## Ta2B on 4H-SiC(0001)
r²SCAN with HSE06 band edges results
remark: this method failed its lab check
n-type barrier height: 1.10 eV
p-type barrier height: 2.04 eV